Computed values

Compound & Space group & Method & Result \\
\hline
PdTe$_5$ & P2/m, no. 10 & PET-OMat-S (machine-learned potential) & cell volume 178.2 Å³; number of atoms in the cell 6 \\
SrCa$_3$Zn$_2$N$_2$As$_2$ & Pm, no. 6 & PET-OMat-S (machine-learned potential) & volume of the unit cell 208.9 Å³; number of atoms in the cell 10; volume per atom 20.89 Å³ \\
B1 hafnium carbide & - & SCAN & conventional cell volume (Z = 4) 98.81 Å³; volume per atom 12.35 Å³ \\
LiMo2O4 & R3m & DFT (r2SCAN) & conventional cell volume (hexagonal axes) 444.8 Å³; number of formula units Z 6 \\